## amorphous SnO2–Ga2O3–ZnO (55.8 mol% SnO2, 21.2 mol% Ga2O3, 23 mol% ZnO)
r2SCAN+rVV10 results
remark: a learned potential made the glass
phonon entropy at 300 K: 2.39 k_B per atom
zero-point energy: 68.0 meV per atom